First-principles data

compound; symmetry; case; method; result
sodium cobalt chloride Na2CoCl4; Fd-3m, no. 227; double counting: following, kelvin: 1200; PBEsol+DMFT at 1200 K; magnetic ions' share of the states at the poorer edge of the gap by DMFT, taken as 0 if there is no gap or a wide band sets it 67 %
zirconium sulfide Zr3S2; P-62m, no. 189; -; r²SCAN; net magnetic moment 0.00 μB/atom
vanadium manganese iron silicide VMnFeSi; F-43m, no. 216; -; r²SCAN; bulk modulus 279 GPa
hexagonal Mg2Ni; P6222; -; r²SCAN; mismatch between the filled Ni d states and copper's 1.68 eV